Calculated properties

ordered ScMg$_{0.5}$Zn$_{2.5}$ [Amm2, No. 38]
functional: DFT (r2SCAN)
volume: 17 Å³/atom

C12H13NO3RuSi [P-1]
functional: hybrid DFT (HSE06)
computed least direct gap: 3.56 eV
computed band gap with spin-orbit coupling: 3.53 eV

Na$_{3}$Y$_{3}$TcO$_{8}$ [R$\bar{3}$m, No. 166]
functional: DFT (r2SCAN)
net moment: 0.0 μB/atom

Zr2Co12P7 [P-6]
functional: DFT (r2SCAN)
net moment: 0.4 μB/atom

K$_{2}$CrO$_{3}$(SO$_{4}$) [P2$_{1}$/c, No. 14]
functional: DFT (r2SCAN)
volume: 16 Å³/atom

KCrSnS$_{4}$ [Pm, No. 6]
functional: r2SCAN shifted to the HSE06 gap
refractive index at 589 nm (perpendicular to the ab plane): 2.33
refractive index at 589 nm (along b): 2.73
refractive index at 589 nm (along a): 2.76

C$_{25}$H$_{27}$N$_{3}$O$_{4}$ [P1, No. 1]
functional: r2SCAN + spin-orbit coupling
r2SCAN gap with the coupling: 2.33 eV

VFeCo$_{2}$ [P4/mmm, No. 123]
functional: DFT (r2SCAN)
wavelength (dip in reflectance): 440 nm
reflectance (dip in reflectance): 57 %

Gd2Fe3Ni7 [P2/m]
functional: DFT (r2SCAN)
net moment: 0.3 μB/atom

Gd$_{3}$ScO$_{6}$ [Cmc2$_{1}$, No. 36]
functional: DFT (r2SCAN)
nearest neighbours (Sc–O): 1.97 Å
nearest neighbours (Gd–O): 2.27 Å

Li$_{2}$SnSe$_{3}$ [Cc, No. 9]
functional: r2SCAN+rVV10 shifted to the HSE06 gap
computed onset above band gap: 0.07 eV
onset of direct absorption at 10 per μm: 2.98 eV
direct absorption at 589 nm: 0.00 per μm
efficiency of an ideal solar cell 0.5 μm thick by direct absorption: 16.2 %

In3Al3SeSTe4 [Cm]
functional: r2SCAN+D3(BJ)
volume: 32 Å³/atom

amorphous Hf$_{0.83}$Ta$_{0.17}$O$_{2.085}$
functional: r2SCAN+rVV10
remark: a learned potential made the glass
harmonic heat capacity (100 K): 0.116 J/(g K)
harmonic heat capacity (150 K): 0.171 J/(g K)
harmonic heat capacity (200 K): 0.215 J/(g K)
harmonic heat capacity (250 K): 0.248 J/(g K)
harmonic heat capacity (300 K): 0.273 J/(g K)
harmonic heat capacity (400 K): 0.305 J/(g K)

Sc5Si3C [P63/mcm]
functional: r2SCAN+rVV10
density: 3.37 g/cm³
energy above competing phases: 47 meV/atom
cohesive energy: 5.60 eV/atom
states at Fermi level: 0.61 per eV per atom

C$_{11}$H$_{15}$N$_{3}$O$_{3}$ [P2$_{1}$, No. 4]
functional: r2SCAN+rVV10
gap slope with pressure: -59.9 meV/GPa
computed gap slope with log volume: 0.69 eV
computed least direct gap slope with log volume: 0.75 eV
hydrostatic bulk modulus: 11.5 GPa

Fe$_{4}$PtPd [F$\bar{4}$3m, No. 216], +2% strain applied along the [001] axis
functional: DFT (LDA)
net moment: 1.6 μB/atom

Ba$_{2}$FeS$_{3}$ [Pnma, No. 62]
functional: r2SCAN+rVV10
volume: 26 Å³/atom

D022 tantalum trialuminide, (110) face
functional: DFT (r2SCAN)
surface energy: 2.0 J/m2

Ca3Ag2Al [Cmmm]
functional: DFT (LDA)
density of states within about 0.2 eV of the Fermi level: 0.616 states/eV per atom

MgZr$_{2}$N$_{3}$ [Immm, No. 71]
functional: DFT (r2SCAN)
least plasma energy over polarisations: 4.22 eV
ratio of the second-greatest to the greatest of the three principal plasma energies: 0.88
share of sunlight that a flat surface absorbs: 49 %
transmittance of daylight through a film 200 nm thick: 3 %
plasmonic quality −ε1/ε2 at 555 nm: 0.00
reflectance at 555 nm: 15 %

TiNi5 [Cmmm], -3% uniaxial strain along [001]
functional: SOGGA
density of states within about 0.2 eV of the Fermi level: 1.029 states/eV per atom
energy relative to the unstrained cell: 5.052 meV/atom
uniaxial stress, positive in tension: -4.750 GPa

ZrS$_{4}$Cl$_{6}$ [P$\bar{1}$, No. 2]
functional: r2SCAN + spin-orbit coupling
valence spin splitting: 0.00 meV
valence spin splitting coefficient α: 0.00 eV Å
conduction spin splitting: 0.00 meV
conduction spin splitting coefficient α: 0.00 eV Å

Rh$_{5}$CuAl$_{6}$ [Immm, No. 71]
functional: DFT (r2SCAN)
colour CIELAB (L*): 75
colour CIELAB (a*): 4
colour CIELAB (b*): 11
colour CIELAB (C*): 12

FrTl$_{2}$In [P2$_{1}$/m, No. 11]
functional: DFT (r2SCAN)
mean Bader basin volume (Fr): 47.3 Å³
mean Bader basin volume (Tl): 37.1 Å³
mean Bader basin volume (In): 32.7 Å³